Compound  Space group  Method  Remark  Result
SiNH6  R-3m  r2SCAN+rVV10  -  cell volume V (hexagonal axes, Z = 6) 526.1 Å³; volume per atom 10.96 Å³
ScAlO3  Pmn21  HSE06 hybrid DFT  -  cell volume V (Z = 2) 163.0 Å³
Ge2SiC  P-6m2  GFN1-xTB (tight binding)  doubtful: it relaxed to a cell whose proportions differ from the given one's by over 8%  cell volume V 105.6 Å³; number of atoms in the cell 4
Ru4C  R-3m  r2SCAN meta-GGA  -  cell volume V (hexagonal axes, 120 atoms) 1439 Å³
Ni6Si2B  P-62m  r2SCAN meta-GGA  -  cell volume V 90.00 Å³; number of atoms in the cell 9
YRbO2  P63/mmc  r2SCAN meta-GGA  -  cell volume V (Z = 2) 136.4 Å³
InAgAu2  P3m1  r2SCAN meta-GGA  -  cell volume V 75.63 Å³; number of formula units Z 1; volume per atom 18.91 Å³
CdLi2O2  P-3m1  r2SCAN+rVV10  -  cell volume V 50.00 Å³; number of formula units Z 1